Calculated properties

At the r²SCAN level, potassium scandium molybdate (KScMo<sub>2</sub>O<sub>8</sub>) (P-3m1) shows a unit-cell volume of 208.3 Å³ and a number of formula units Z of 1.

At the LDA level, Ni<sub>4</sub>AgCuSnSb (I-4m2) shows a unit cell volume (Z = 4) of 425.1 Å³.

According to r²SCAN, TiNiAl<sub>2</sub> (Fm-3m) (remark: doubtful) has a unit-cell volume (16 atoms) of 223.0 Å³.

At the r2SCAN+rVV10 level, TaNbVWTe<sub>8</sub> (Cm) shows a cell volume (Z = 2) of 643.8 Å³ and a volume per atom of 26.82 Å³.

According to r²SCAN, NbFe<sub>6</sub>Al<sub>5</sub> (Immm) has a cell volume V (24 atoms) of 307.4 Å³.

According to HSEsol, K<sub>2</sub>LiScP<sub>2</sub> (Pccm) has a unit cell volume of 297.6 Å³, a number of formula units Z of 2 and a volume per atom of 24.80 Å³.

According to HSE06, orthorhombic silicon phosphide (Cmc2<sub>1</sub>) has a conventional cell volume of 1116 Å³, a number of formula units Z of 24 and a volume per atom of 23.25 Å³.

According to PBEsol, Sn<sub>2</sub>GeSiO<sub>8</sub> (I-4) has a cell volume (24 atoms) of 242.1 Å³ and a volume per atom of 10.09 Å³.

At the rev-vdW-DF2 level, CaBaGeS4 (P21/m) shows a unit cell volume of 354.9 Å³ and a number of formula units Z of 2.

At the HSE06 level, TiMoRuPt (Ama2) shows a unit cell volume of 238.2 Å³ and a number of formula units Z of 4.

At the r2SCAN+rVV10 level, platinum(II) iodide (PtI<sub>2</sub>) (C2/m) shows a unit cell volume of 201.6 Å³ and a number of formula units Z of 2.

According to r²SCAN, ScNb<sub>2</sub>Al<sub>4</sub> (I4/mmm) has a cell volume of 248.9 Å³, a number of atoms in the cell of 14 and a volume per atom of 17.78 Å³.

According to HSE06+D3, AlTe (P-3m1) has a unit-cell volume (Z = 2) of 127.3 Å³.

According to PBEsol, VSb<sub>3</sub>Rh<sub>12</sub> (Im-3m) has a volume of the unit cell (Z = 2) of 466.9 Å³.

According to r²SCAN, V2AlC (R-3m) has a unit-cell volume (hexagonal axes) of 145.1 Å³ and a number of atoms in the cell of 12.

At the r2SCAN+U level, Fe<sub>2</sub>TaO<sub>5</sub> (P-1) shows a cell volume V of 181.6 Å³ and a number of atoms in the cell of 16.

According to PBEsol, Mg<sub>2</sub>Zn<sub>2</sub>Te<sub>3</sub>Se (R3m) has a volume of the conventional unit cell (hexagonal axes, 24 atoms) of 695.6 Å³.

According to PET-OMat-S (machine-learned potential), Pb<sub>3</sub>Hg<sub>2</sub>Zn<sub>3</sub>S<sub>8</sub> (P3m1) has a conventional cell volume (Z = 1) of 432.7 Å³.

According to r2SCAN+rVV10, Ca<sub>2</sub>AuP (P2<sub>1</sub>/m) has a conventional cell volume (8 atoms) of 186.3 Å³.

At the r²SCAN level, Ga5Al3Sb8 (P3m1) shows a conventional cell volume (16 atoms) of 465.1 Å³.

At the r2SCAN+rVV10 level, bromophenylboronic acid (C<sub>6</sub>H<sub>6</sub>BBrO<sub>2</sub>) (P-1) shows a unit-cell volume (32 atoms) of 348.5 Å³ and a volume per atom of 10.89 Å³.

At the LDA level, nickel germanide (NiGe) (P2<sub>1</sub>3) shows a unit cell volume of 98.13 Å³ and a number of atoms in the cell of 8.

According to optB88-vdW, Y<sub>2</sub>CF (R-3m) has a cell volume (hexagonal axes, Z = 3) of 194.5 Å³.

At the PET-MAD-S 1.6+D3(BJ) (machine-learned potential) level, tetragonal strontium zirconate shows a unit cell volume of 275.0 Å³ and a number of atoms in the cell of 20.

According to r²SCAN, NaCu<sub>5</sub>V<sub>2</sub>S<sub>8</sub> (I-4m2) has a unit cell volume of 689.3 Å³ and a number of atoms in the cell of 32.

At the TM level, Co<sub>2</sub>Ga<sub>2</sub>Ge (P-3m1) (remark: doubtful: the cell isn't fully relaxed) shows a unit cell volume of 65.90 Å³ and a number of atoms in the cell of 5.

At the SevenNet-0 (machine-learned potential) level, BaSnZr<sub>2</sub>O<sub>6</sub> (P4/mmm) shows a conventional cell volume of 150.8 Å³ and a number of atoms in the cell of 10.

At the PBE+D3(BJ) level, NbWS<sub>2</sub>Se<sub>2</sub> (P-6m2) shows a volume of the unit cell of 115.3 Å³ and a number of atoms in the cell of 6.

At the r2SCAN+rVV10 level, C14H16N2O6 (P21/c) shows a cell volume (76 atoms) of 671.1 Å³ and a volume per atom of 8.830 Å³.

At the r²SCAN level, ytterbium dialuminide (YbAl<sub>2</sub>) (Fd-3m) shows a unit cell volume of 479.3 Å³ and a number of formula units Z of 8.

According to MS1, Ni2PdIrGe2 (P4mm) has a conventional cell volume (Z = 1) of 77.95 Å³.

According to r²SCAN, VNi<sub>4</sub>P<sub>16</sub> (C2/c) has a cell volume V (Z = 4) of 1198 Å³.